Simulation summary

[SOGGA11] bismuth oxysulphide (Bi₂O₂S) (space group #164), -1% biaxial strain parallel to (0001): mean in-plane stress (negative in compression) = -1.381 GPa